Calculated properties

With DFT-r2SCAN, we obtain for Tl3ScCl6 (space group Fm-3m) a net magnetization of 0.00 μB per atom.

Calculations on Ti₄Au₄N₃ (space group R3̄m, #166) with DFT-r2SCAN yield a net magnetization of 0.00 μB per atom.

With DFT-r2SCAN, we obtain for Li₂TiVN₃ (space group R3m, #160) a net magnetization of 0.00 μB per atom.

Calculations on CaO2 (space group Pa-3) with r²SCAN+rVV10 yield a net magnetization of 0.00 μB per atom.

Calculations on Li₂ThTe₃ (space group C2/m, #12) with r²SCAN+rVV10 yield a net magnetization of 0.00 μB per atom.

With DFT-r2SCAN, we obtain for TcSb (space group P2₁3, #198) a net magnetization of 0.00 μB per atom.

With DFT-PBE, we obtain for TiMnRh2 (space group Fm-3m) a net magnetization of 1.20 μB per atom.

With r²SCAN+rVV10, we obtain for Cs₃PdH₃ (space group P4/mmm, #123) a net magnetization of 0.00 μB per atom.